DFT results

| Crystal | Symmetry | Theory | Result |
|---|---|---|---|
| Zn3Bi4Sb2 | P-1 | GGA-PBEsol | mass density 9.01 g/cm³; formation energy ΔEcp relative to the most competing phases 113 meV/atom; N(EF) 0.39 per eV per atom |
| Bi5SiS4 | I4/m | GGA-PBEsol | mass density 7.940 g/cm³; ⟨dNN⟩ 2.807 Å; lattice parameter a 9.307 Å; cell parameter along the c axis 5.801 Å; ⟨dNN⟩ (Bi site, 6-fold coordination) 2.932 Å |